Computed values

inverse perovskite Ti₃AlN by PBEsol+DMFT → largest persistent d-electron local moment in the paramagnet 0.196 μ_B, largest instantaneous d-electron local moment 1.607 μ_B, mass enhancement m*/m 1.256
trirutile Ta₂VO₆, -1% biaxial strain in the (100) plane by PBEsol+DMFT (remark: not the ground state) → largest persistent d-electron local moment in the paramagnet 2.884 μ_B, largest instantaneous d-electron local moment 2.989 μ_B